Simulation summary

Within r²SCAN, tetragonal Ag4TeS4 (I4/m, #87) is found to have a volume-normalised absorption cross-section of a small spherical particle in water over 400–700 nm of 11 μm²/μm³ and a volume-normalised absorption cross-section of a small spherical particle in water over 700–1350 nm of 18 μm²/μm³.